With DFT-r2SCAN, we obtain for CuS4V2 (Cm) a volume of 17.6 Å³ per atom.